First-principles data

Task: estimate the DFT (LDA) result for HfZr3Ag2 in P4mm.
Answer: cell volume 119.0 Å³ and number of formula units Z 1

Q: What does DFT-r2SCAN give for Zr(SO4)2 in Pnma?
A: The cell volume (44 atoms) is 517.9 Å³.

Task: estimate the DFT-r2SCAN result for LiTiPdAl in F-43m.
Answer: cell volume (Z = 4) 229.8 Å³ and volume per atom 14.36 Å³

Q: What does DFT-PBEsol give for YGaSc4Al4N10 in C2?
A: The cell volume is 409.5 Å³ and the number of formula units Z is 2.